RhGeTe₄ in C2/m by r2SCAN+rVV10 → elastic modulus c11 63.0 GPa, elastic modulus c12 46.5 GPa, elastic modulus c13 42.3 GPa, elastic modulus c22 113 GPa, elastic modulus c23 33.4 GPa, elastic modulus c33 118 GPa
Ti4Zn5 in I4/mmm by r2SCAN meta-GGA → elastic modulus c11 194 GPa, elastic modulus c12 38.4 GPa, elastic modulus c13 97.1 GPa, elastic modulus c33 137 GPa, elastic modulus c44 89.7 GPa, elastic modulus c66 37.2 GPa
Na2HPO4 in P21/c by r2SCAN meta-GGA → elastic modulus c46 5.2 GPa
ZrCuZn₅ in P4/mmm by r2SCAN meta-GGA → elastic modulus c11 186 GPa, elastic modulus c12 33.9 GPa, elastic modulus c13 86.4 GPa, elastic modulus c33 152 GPa, elastic modulus c44 78.1 GPa, elastic modulus c66 39.5 GPa
Zr2O3 in Pnma by r2SCAN meta-GGA → elastic modulus c44 150 GPa, elastic modulus c55 137 GPa, elastic modulus c66 132 GPa
PdAg4Au2 in Cmmm by r2SCAN meta-GGA (remark: elastically unstable) → elastic modulus c11 177 GPa, elastic modulus c12 89.1 GPa, elastic modulus c13 97.2 GPa, elastic modulus c22 158 GPa, elastic modulus c23 100 GPa, elastic modulus c33 115 GPa
MnPt₅Cu₄ in Pmma by r2SCAN meta-GGA (remark: elastically unstable) → elastic modulus c11 330 GPa, elastic modulus c12 172 GPa, elastic modulus c13 110 GPa, elastic modulus c22 245 GPa, elastic modulus c23 219 GPa, elastic modulus c33 263 GPa
Nd₄Cu₂O₇ in C2/m by r2SCAN meta-GGA → elastic modulus c11 189 GPa, elastic modulus c12 69.5 GPa, elastic modulus c13 87.6 GPa, elastic modulus c22 234 GPa, elastic modulus c23 110 GPa, elastic modulus c33 196 GPa